r2SCAN with spin–orbit coupling run on orthorhombic TaNiB2 (No. 62) (remark: The undoped crystal's own electrons and holes change the coefficient by 10 μV/K or more up to 10²¹ per cm³ at 300 K, up to 10²¹ at 600 K and up to 10²¹ at 900 K, and the second set's often at heavier doping and lower temperature too. Those values hang on the overlap, and on giving electrons and holes the same relaxation time. r2SCAN can close a real gap. HSE06 gives these bands no gap) finished: undoped Seebeck coefficient (300 K) = 1 μV/K, undoped Seebeck coefficient (600 K) = 2 μV/K, undoped Seebeck coefficient (900 K) = 1 μV/K